Calculated properties

Crystal & Symmetry & Functional & Remark & Result \\
\hline
RuMg$_2$Y$_2$ & I4/mmm, tetragonal & r2SCAN & - & unscreened free-carrier plasma energy ħω_p 4.50 eV; minimum unscreened ħω_p over polarizations 4.17 eV; lowest plasmon energy 11.89 eV; −Re(ε)/Im(ε) at a wavelength of 633 nm 0.32; fraction of incident sunlight absorbed by an opaque specimen 39 %; luminous transmittance of a 10 nm thick film 24 % \\
Ru$_3$Ta$_5$ & Im-3m, cubic & r2SCAN & - & calculated band gap 0.0 eV \\
NbLiCs$_2$S$_4$ & P-1, triclinic & r2SCAN+rVV10 & - & c$_v$ at 298 K 0.367 J/(g K) \\
tetragonal AuI(001)/cubic AlP(110) stack & - & r2SCAN+rVV10 with HSE06 band edges & - & valence band lineup (AuI measured from AlP) 0.962 eV; conduction band lineup (AuI measured from AlP) 0.799 eV \\
Li$_3$YBr$_6$ (lithium yttrium bromide) & C2/c, monoclinic & r2SCAN+rVV10 & - & hull distance 5 meV/atom; cohesive energy 3.70 eV/atom; crystal density 3.84 g/cm^3 \\
Al$_2$CuTi$_3$N & Fd-3m, cubic & r2SCAN & - & Cu quadrupolar coupling constant C$_Q$ (absolute value) 3.95 MHz; frequency of the uppermost Cu NQR line 1.98 MHz; Al-site V$_{zz}$ -0.56 ×10²¹ V/m²; asymmetry parameter η of the Al EFG tensor 0.00; Al quadrupolar coupling constant C$_Q$ (absolute value) 1.97 MHz; frequency of the uppermost Al NQR line 0.592 MHz \\
film of tetragonal Ti$_2$N(110) on trigonal TiS$_2$(0001) & - & r2SCAN+rVV10 with HSE06 band edges & this method failed a lab check: a barrier's change between two metals on one substrate & Φ$_{Bn}$ 0.23 eV; Φ$_{Bp}$ 0.38 eV \\
AlCu$_2$Ba$_2$F$_{12}$ & P-1, triclinic & r2SCAN & - & root mean square displacement (RMSD) of Ba along the crystallographic a axis at 298 K 0.111 angstrom; RMS atomic displacement (Ba, b axis, 298 K) 0.090 angstrom; rms displacement of Ba along c at 298 K 0.100 angstrom; root mean square displacement (RMSD) of Cu along the crystallographic a axis at 298 K 0.087 angstrom; RMS atomic displacement (Cu, b axis, 298 K) 0.081 angstrom; rms displacement of Cu along c at 298 K 0.082 angstrom \\
CuTbC$_2$ & Amm2, orthorhombic & SevenNet-0 (machine-learned potential) & - & lowest zone-centre optic mode frequency (negative when imaginary) 102.4 cm⁻¹ \\
CrIn$_4$Cl$_6$ & P4/mnc, tetragonal & r2SCAN+U+rVV10 & - & calculated min. direct gap 1.32 eV \\
La$_2$Se$_3$ (dilanthanum triselenide) & Pnma, orthorhombic & r2SCAN+rVV10 & - & incompressibility 65 GPa \\
TiNb$_2$HfO$_8$ & Pmm2, orthorhombic & r2SCAN & - & a-axis length 3.892 angstrom; b-axis lattice constant 4.001 angstrom; c-axis lattice parameter 9.690 angstrom \\
Sr2TeSe & R3m & r2SCAN+rVV10 & - & average Bader charge of Sr 1.49 e; average Bader charge of Te -1.45 e; average Bader charge of Se -1.52 e \\
Pt$_2$Ta & I4/mmm, tetragonal & r2SCAN & without LO-TO splitting & ω$_{max}$(Γ) 179 cm⁻¹ \\
Sc3PS2 & Immm & r2SCAN & - & elastic stiffness constant C$_{11}$ 185 GPa; elastic stiffness constant C$_{12}$ 36.7 GPa; elastic stiffness constant C$_{13}$ 81.9 GPa; elastic stiffness constant C$_{22}$ 249 GPa; elastic stiffness constant C$_{23}$ 38.9 GPa; elastic stiffness constant C$_{33}$ 176 GPa \\
tetragonal AgGaTe$_2$(101)/tetragonal ZnSnSb$_2$(101) stack, fit 2 & - & r2SCAN+rVV10 & this method missed its lab check & valence band lineup (AgGaTe$_2$ measured from ZnSnSb$_2$) -0.39 eV; conduction band lineup (AgGaTe$_2$ measured from ZnSnSb$_2$) 0.17 eV \\